DFT results

Compound	Space group	Case	Functional	Remark	Result
Cu₂InMg₂Sc₅	P4/mbm	-	r2SCAN meta-GGA	-	per-atom electron population of the occupied Sc(3d) states 1.9; mean energy of the filled scandium 3d states measured from the Fermi level -1.39 eV; per-atom electron population of the occupied Cu(3d) states 9.6; mean energy of the filled copper 3d states measured from the Fermi level -3.79 eV; per-atom electron population of the occupied In(5s) states 1.3; mean energy of the filled indium 5s states measured from the Fermi level -5.79 eV
silver plumbite (Ag₂PbO₂)	C2/c	-	r2SCAN meta-GGA	-	avg. Bader vol. (Ag) 20.1 Å³; avg. Bader vol. (Pb) 23.6 Å³; avg. Bader vol. (O) 12.3 Å³
zircon-type ScPO4	I41/amd	Hf on Sc's site	r2SCAN with HSE06 band edges	further charges may be stable	zero-phonon line energy E_ZPL for capture of a hole by the defect with charge 0 5.68 eV; reorganisation energy λ for hole capture by a centre of charge 0 0.80 eV; mean phonon energy ħω for hole capture at q = 0 96 meV; lower limit of the Huang-Rhys parameter for hole capture at q = 0 8.3; classical NMP hole-capture barrier (initial charge state 0) 7.45 eV; PL peak position for radiative hole capture by the 0 charge state 4.88 eV
Co₄HfPd	F4̄3m	-	r2SCAN meta-GGA	-	electric field gradient V_zz at Hf 0.00 ×10²¹ V/m²; electric field gradient V_zz at Co -3.80 ×10²¹ V/m²; asymmetry parameter of the electric field gradient at Co 0.00; magnitude of C_Q(Co) 38.6 MHz; highest nuclear quadrupole resonance frequency of cobalt 8.27 MHz; electric field gradient V_zz at Pd 0.00 ×10²¹ V/m²
N₃Sc₁₀Sn₄	I4/mmm	-	r2SCAN meta-GGA	-	imaginary part of the interband dielectric function at 0.5 eV 28; imaginary part of the interband dielectric function at 0.75 eV 15; imaginary part of the interband dielectric function at 1 eV 20; imaginary part of the interband dielectric function at 1.25 eV 24; imaginary part of the interband dielectric function at 1.5 eV 18; imaginary part of the interband dielectric function at 2 eV 13
AgCs₂F₈	C2/m	-	r2SCAN meta-GGA	-	cell volume per atom 19.7 Å³/atom
barium sulphate (BaSO₄)	Pnma	lithium interstitial (Liᵢ), defect formation energy minimized over growth conditions	r2SCAN with HSE06 band edges	further charges may be stable	defect formation energy E^f for a mid-gap Fermi level 0.80 eV
Fe₂Pt₂Rh	C2/m	-	r2SCAN meta-GGA	-	shortest Fe–Fe distance 2.60 Å; shortest Fe–Pt bond length 2.62 Å; shortest Fe–Rh bond length 2.65 Å
LiInPaBr6	P-31c	-	r2SCAN+rVV10	-	E_above_hull 24 meV per atom; cohesive energy 3.70 eV/atom; theoretical density 4.53 g/cm³; SOC-corrected formation energy -1.472 eV/atom
La6Zn2N	P21/c	-	r2SCAN meta-GGA	-	shortest La–N bond length 2.54 Å; shortest La–Zn bond length 3.07 Å
CuS₂Sc	P3m1	copper on the scandium site (Cu_Sc)	r2SCAN with HSE06 band edges	further charges may be stable	unpaired-spin count for q = -1 1; unpaired-spin count for q = -2 0.00
Fe₂Si₂Sr	I4/mmm	double counting: fixed, bands: r2scan, kelvin: 600	r2SCAN+DMFT at 600 K with a fixed double counting	-	minimum of the magnetic-ion character at the VBM and at the CBM (DMFT, 0 if gapless or if the gap is set by a wide band) 0.00 %
AuLaNi	P2₁/c	-	r2SCAN meta-GGA	-	electronic density of states N(E_F) with SO coupling 0.58 per eV per atom
aluminium orthophosphate (AlPO₄)	P2₁	-	r2SCAN meta-GGA	-	elastic tensor component C11 50.4 GPa; elastic tensor component C12 -18.9 GPa; elastic tensor component C13 -1.5 GPa; elastic tensor component C22 54.9 GPa; elastic tensor component C23 21.0 GPa; elastic tensor component C33 60.0 GPa
Au₂GePd₈	C2/m	-	r2SCAN meta-GGA	-	palladium 4d density of states at the Fermi energy per eV per palladium atom 0.69; gold 5d density of states at the Fermi energy per eV per gold atom 0.17; germanium 4s density of states at the Fermi energy per eV per germanium atom 0.072; germanium 4p density of states at the Fermi energy per eV per germanium atom 0.16
BaAu(SeO3)2	C2/c	-	r2SCAN meta-GGA	-	magnitude of the Au spin magnetic moment with spin-orbit coupling 0.45 μ_B
BiGd₄N₄Sb	P4/mmm	-	r2SCAN meta-GGA	-	formation energy from the elements -0.94 eV/atom
AlNi₅	-	(010)-oriented slab, ~11 Å thick ({110} of the parent cubic lattice), outermost Ni replaced by Cu	DFT (PBEsol)	-	mean NN distance 2.438 Å; thickness excluding van der Waals radii 9.864 Å; nearest-neighbour distance from a substitution site to the rest of the slab 2.460 Å
Au₂K₂MgSe₄Zn	C222	-	evGW@r2SCAN	-	theoretical electronic band gap 3.07 eV
ordered ZnSe₀.₅Te₀.₅	I4̄2d	-	DFT (PBEsol)	-	K_0 57 GPa
hexagonal magnesium boronitride	-	neutral nitrogen monovacancy (V_N), Wyckoff position 2c at (1/3, 2/3, 0.25), N-rich limit	r2SCAN meta-GGA	-	formation energy 3.86 eV
TiCrN	P4/nmm	(100) surface, 4.4 Å film	r2SCAN meta-GGA	doubtful	electronic DOS in a window of about ±0.2 eV centered on the Fermi energy 0.534 states/eV per atom; DOS spin polarization near E_F 36.46 %; maximum local spin moment 2.704 μ_B
Co₄CuY₅	P4/mmm	-	rev-vdW-DF2	doubtful: it includes the strain energy of another functional's geometry	formation energy from the elements -0.18 eV/atom
MgRhSi	Pnma	-	r2SCAN meta-GGA	-	imaginary part of the interband dielectric function at 3 eV 10; imaginary part of the interband dielectric function at 5 eV 8.3